First-principles data

orthorhombic BaCuBi2 [Cmcm] | r²SCAN+rVV10 | energy of formation: -0.54 eV per atom
orthorhombic Ni2Pt7Zn7Ga2 [Cmmm] | r²SCAN | energy of formation: -0.56 eV per atom
Na2ZnSiS4 [I-4] | LDA | energy of formation: -1.07 eV per atom
BaNdCo2 [R3m] | r²SCAN | energy of formation: 0.11 eV per atom